r2SCAN predicts that Ga<sub>12</sub>NiLu<sub>4</sub> [Im-3m, no. 229] has a volume of the unit cell (34 atoms) of 590.9 Å³ and a volume per atom of 17.38 Å³.
MACE-MPA-0 (machine-learned potential) gives KNbO3 [P4mm] a volume of the unit cell (Z = 1) of 68.70 Å³.
r²SCAN+rVV10 gives Na3Pa2NpSe6 [C2/m] a volume of the unit cell of 618.2 Å³ and a number of formula units Z of 2.
r²SCAN+rVV10 gives Au<sub>4</sub>MnZr [C2/m, no. 12] a volume of the unit cell (12 atoms) of 211.7 Å³.
r2SCAN gives MoNbTi<sub>6</sub>C<sub>4</sub> [R3m, no. 160] a volume of the unit cell (hexagonal axes) of 473.2 Å³, a number of formula units Z of 3 and a volume per atom of 13.14 Å³.
vdW-DF2 gives rhodochrosite (manganous carbonate) [R-3c, no. 167] a volume of the unit cell (hexagonal axes, Z = 6) of 327.3 Å³.
r²SCAN+rVV10 gives 2H-gallium monosulfide a volume of the unit cell (Z = 4) of 172.7 Å³ and a volume per atom of 21.59 Å³.
r2SCAN predicts that ZrHfY<sub>2</sub>N<sub>4</sub> [P2/m, no. 10] has a volume of the unit cell of 104.1 Å³, a number of formula units Z of 1 and a volume per atom of 13.01 Å³.